DFT results

HSE06 run on NiCoPt2O6 [R3] finished: unit cell volume (hexagonal axes, 30 atoms) = 318.3 Å³
r2SCAN run on Y3Pd2 [R-3] finished: unit cell volume (hexagonal axes, Z = 9) = 1103 Å³
MACE-MPA-0 (machine-learned potential) run on SiGe [P3m1] finished: unit cell volume = 174.6 Å³, number of formula units Z = 4
MACE-MPA-0 (machine-learned potential) run on open-framework Si (Si24) [Cmcm] finished: conventional cell volume (24 atoms) = 521.2 Å³
r2SCAN run on Nb3TiSi2Sn2 [P3m1] finished: volume of the unit cell (8 atoms) = 152.4 Å³, volume per atom = 19.05 Å³
PBE run on Zr3Pt4Si4 [Immm] finished: unit cell volume (Z = 2) = 362.6 Å³
PET-OMAD-S (machine-learned potential) run on rhombohedral germanium telluride finished: unit cell volume (hexagonal axes) = 156.5 Å³, number of atoms in the cell = 6
r2SCAN run on Mg2RhCu3 [P6_3/mmc] finished: unit cell volume (12 atoms) = 172.9 Å³
r2SCAN+rVV10 run on CsIO2 [Amm2] finished: unit cell volume (8 atoms) = 188.1 Å³
rev-vdW-DF2 run on CuNCO [P2_1/m] (remark: doubtful: it relaxed to a cell whose proportions differ from the given one's by over 8%) finished: unit cell volume = 109.9 Å³, number of atoms in the cell = 8
PET-OMat-S (machine-learned potential) run on Ga3AlAs3Sb [Pmm2] finished: volume of the unit cell = 201.5 Å³, number of atoms in the cell = 8
SevenNet-0 (machine-learned potential) run on gamma-titanium aluminide finished: cell volume (2 atoms) = 32.44 Å³, volume per atom = 16.22 Å³
r2SCAN+D4 run on Mo2O5Cl2 [C2] finished: volume of the unit cell (Z = 2) = 309.6 Å³
SevenNet-0 (machine-learned potential) run on NbNi3 [P2_1/m] finished: unit-cell volume (Z = 4) = 198.9 Å³
PET-OMat-S (machine-learned potential) run on W2CrOsO12 [Imm2] finished: unit cell volume = 446.3 Å³, number of formula units Z = 2, volume per atom = 13.95 Å³
PET-OMat-S+D3(BJ) (machine-learned potential) run on germania [P2_1/c] finished: unit cell volume (Z = 8) = 356.1 Å³
LDA run on LaYSe2 [P4/mmm] finished: volume of the conventional unit cell (4 atoms) = 98.88 Å³
PET-OMat-S (machine-learned potential) run on Na2Au2Ba2Te3Se [P1] finished: volume of the unit cell (10 atoms) = 354.1 Å³
HSE06 run on V2ZrCrN4 [Pmmm] finished: unit cell volume = 79.80 Å³, number of formula units Z = 1, volume per atom = 9.975 Å³
r2SCAN run on YCu2Si2 [P4/nmm] finished: unit cell volume (10 atoms) = 156.0 Å³
PBEsol run on BaSrTi2O6 [Amm2] finished: unit-cell volume (20 atoms) = 246.0 Å³
r2SCAN run on ThRuSi3 [I4mm] finished: cell volume = 177.0 Å³, number of formula units Z = 2
r2SCAN run on Ca5(PO4)3F [P63/m] finished: cell volume V (42 atoms) = 521.6 Å³
rigid-ion Morse (force field) run on Mn2NiO3 [P-3m1] finished: unit cell volume = 61.87 Å³, number of atoms in the cell = 6